Task: estimate the r2SCAN+U result for Mo4O11 in No. 9.
Answer: average Bader charge of Mo 2.78 e